Simulation summary

GaAl2Sb3 in P3m1 / WC / conventional cell volume 353.6 Å³ / number of formula units Z 2
GeSi5 in P3m1 / DFT (PBEsol) / conventional cell volume (Z = 1) 123.3 Å³ / volume per atom 20.55 Å³
CsRb2Na15As6 in P31m / DFT (PBEsol) / conventional cell volume (24 atoms) 695.8 Å³
zinc silicate phase II / DFT (PBEsol) / conventional cell volume 314.2 Å³ / number of formula units Z 4 / volume per atom 11.22 Å³
Hg7Se2Te5 in Cm / DFT (r2SCAN) / conventional cell volume (28 atoms) 946.1 Å³
YCd4O(BO3)3 in Cm / hybrid DFT (HSE06) / conventional cell volume (Z = 2) 429.8 Å³
thortveitite-type manganese pyrophosphate in C2/m / revPBE / conventional cell volume (22 atoms) 267.5 Å³
BiIn2GaO6 in R3 / DFT (PBE) / conventional cell volume (hexagonal axes) 399.6 Å³ / number of formula units Z 3 / volume per atom 13.32 Å³